Computed values

Within r²SCAN+U, CrIrF6 (No. 148) is found to have a CBM effective mass of 3.10 m₀. Within r²SCAN+rVV10, C6H8Cl4N4Pt (No. 15) is found to have a CBM effective mass of 2.20 m₀. Within HSE06+D3(BJ), C22H12N2O2S (No. 2) (pressure: 3 GPa) (remark: doubtful: the cell isn't fully relaxed) is found to have a CBM effective mass of 3.48 m₀. Within r²SCAN+U, vanadium(III) sulfate (No. 15) is found to have a CBM effective mass of 5.20 m₀. Within r2SCAN, K4(O2)6Cl (Im-3) is found to have a CBM effective mass of 3.70 m₀. Within TASK, ordered GaAs0.2Sb0.8 (No. 82) is found to have a CBM effective mass of 0.04 m₀. Within r²SCAN+U, CaYCr2O8 (No. 22) is found to have a CBM effective mass of 3.90 m₀. Within r²SCAN+rVV10, C12H9NO3S2 (No. 2) is found to have a CBM effective mass of 5.30 m₀. cadmium oxide (No. 156) was studied in r2SCAN, where its CBM effective mass equals 0.06 m₀. When CdO (Fm-3m) is measured, the electron mass is 0.2 m_e (300 K). Ag10Ge4O13 (No. 2) was studied in r2SCAN, where its CBM effective mass equals 0.42 m₀. Fr2Ag3Cl5 (No. 12) was studied in PBEsol, where its CBM effective mass equals 0.36 m₀. Within r²SCAN+rVV10, C2H8FN4O4P (No. 9) (-1.5% axial strain along [001] at fixed cross-section) (remark: doubtful) is found to have a CBM effective mass of 3.32 m₀. Within rev-vdW-DF2, tellurium dioxide (No. 15) (shear strain of +1.5% between the [100] and [010] directions) is found to have a CBM effective mass of 0.46 m₀. Within LDA, C8H12S4 (No. 2) (pressure: 0.5 GPa) is found to have a CBM effective mass of 2.44 m₀. Within r²SCAN+rVV10, Al2AsSe4 (No. 126) is found to have a CBM effective mass of 0.68 m₀. Mg2HgSSe2 (No. 156) was studied in r²SCAN+SOC, where its CBM effective mass equals 0.14 m₀. Rb2PbUTe4 (No. 10) was studied in r²SCAN+rVV10, where its CBM effective mass equals 6.00 m₀. Within HSE06, Sr4As2ClBr (No. 2) (pressure: 6 GPa) is found to have a CBM effective mass of 0.31 m₀. Within r²SCAN+rVV10, Bi4As2Se3 (P-3m1) is found to have a CBM effective mass of 0.14 m₀. Th4N2As2SO (No. 21) was studied in r2SCAN, where its CBM effective mass equals 0.54 m₀. Within r²SCAN+U, CaLa2CoO6 (P-1) is found to have a CBM effective mass of 12.00 m₀. Sr4PBiO (No. 107) was studied in r2SCAN, where its CBM effective mass equals 0.27 m₀. monoclinic WO3 (P21/c) (+0.5% biaxial strain in the (010) plane) was studied in PBEsol, where its CBM effective mass equals 0.41 m₀. Measurements on unstrained WO3 (P21/c) find an electron mass of 0.9 m_e (298 K, approximate value). Within r2SCAN, TlCuZrS3 (No. 63) is found to have a CBM effective mass of 0.84 m₀.